First-principles data

PBEsol+DMFT run on FeAuGa2 [Pmma] finished: electronic heat capacity coefficient = 15.580 mJ/(mol K²)
PBEsol+DMFT run on TaCo2P2 [P-3m1], at the lattice parameters of ZrCo2P2 finished: electronic heat capacity coefficient = 8.055 mJ/(mol K²)
PBEsol+DMFT run on RuAu [Fddd] finished: electronic heat capacity coefficient = 6.210 mJ/(mol K²)
PBEsol+DMFT run on NbIrGa5 [P4/mmm] finished: electronic heat capacity coefficient = 8.155 mJ/(mol K²)